Task: estimate the PBEsol result for Ti₂Pt₆B (Fm3̄m).
Answer: volume of the unit cell 520.2 Å³ and number of formula units Z 4